First-principles data

According to HSE06, As substituting for Bi in InBi (P4/nmm) (1 in 16) has a ΔE<sub>sub</sub> of 0.09 eV. At the HSE06 level, a palladium dopant on a tin site (PdSn) in strontium orthostannate (P4<sub>2</sub>/ncm) (sublattice concentration 1/4) shows a ΔE<sub>sub</sub> of 4.21 eV. At the OFR2 level, a tin dopant on a hafnium site (SnHf) in OII-hafnia (sublattice concentration 1/8) (remark: doubtful: it includes the strain energy of another functional's geometry) shows a ΔE<sub>sub</sub> of 6.46 eV. At the MACE-MPA-0 (machine-learned potential) level, a cerium dopant on an yttrium site (CeY) (site 1 of 2) in cubic yttria (sublattice concentration 1/16) shows a ΔE<sub>sub</sub> of -0.07 eV. According to rVV10, Bi substituting for Te in ZrNbSe2Te2 (P2/m) (1 in 8) has a ΔE<sub>sub</sub> of 1.20 eV. At the r2SCAN level, a carbon dopant on a nitrogen site (CN) in Ti<sub>3</sub>GaN<sub>2</sub> (P6<sub>3</sub>/mmc) (sublattice concentration 1/16) shows a ΔE<sub>sub</sub> of 1.50 eV. At the r2SCAN+rVV10+SOC level, an antimony dopant on a lead site (SbPb) (site 3 of 4) in Pb<sub>4</sub>SnSe<sub>2</sub>Te<sub>3</sub> (Fmm2) (sublattice concentration 1/12) (remark: doubtful: it includes the strain energy of another functional's geometry) shows a ΔE<sub>sub</sub> of 1.39 eV. At the r2SCAN+rVV10 level, a sulfur dopant on a tellurium site (STe) (site 2 of 5) in WMo<sub>3</sub>Se<sub>3</sub>Te<sub>5</sub> (P1) (sublattice concentration 1/10) shows a ΔE<sub>sub</sub> of -1.12 eV. At the HSE06 level, Cu substituting for Zn (site 1 of 2) in MgCd3Zn2O6 (Pm) (1 in 4) (remark: doubtful: it includes the strain energy of another functional's geometry) shows a ΔE<sub>sub</sub> of 2.23 eV. At the HSE06 level, a manganese dopant on a copper site (MnCu) in LuCuAs<sub>2</sub> (P4/nmm) (sublattice concentration 1/8) (remark: doubtful) shows a ΔE<sub>sub</sub> of -0.45 eV. According to HSE06+D3(BJ), a bromine dopant on a selenium site (BrSe) (site 5 of 5) in Hf<sub>2</sub>TiSSe<sub>5</sub> (Cm) (sublattice concentration 1/15) (remark: doubtful: it includes the strain energy of another functional's geometry) has a ΔE<sub>sub</sub> of -0.24 eV. At the PBEsol level, B substituting for C (site 5 of 6) in TiMo3Si2C6 (P3m1) (1 in 24) (remark: doubtful: the cell isn't fully relaxed) shows a ΔE<sub>sub</sub> of 0.59 eV. According to HSE06, a molybdenum dopant on a hafnium site (MoHf) in MgHfBi (I4/mmm) (sublattice concentration 1/10) has a ΔE<sub>sub</sub> of 1.20 eV. According to PBEsol, a selenium dopant on a nitrogen site (SeN) in Yb<sub>2</sub>CN<sub>2</sub>O<sub>2</sub> (P-3m1) (sublattice concentration 1/8) has a ΔE<sub>sub</sub> of 1.40 eV. According to SCAN, Pb substituting for Ta in TaSi2 (P3212) (1 in 9) (remark: doubtful: it includes the strain energy of another functional's geometry) has a ΔE<sub>sub</sub> of 6.54 eV. At the MACE-MPA-0 (machine-learned potential) level, a scandium dopant on a titanium site (ScTi) in 1T-titanium ditelluride (P-3m1) (sublattice concentration 1/9) (remark: doubtful: it includes the strain energy of another functional's geometry) shows a ΔE<sub>sub</sub> of -0.66 eV.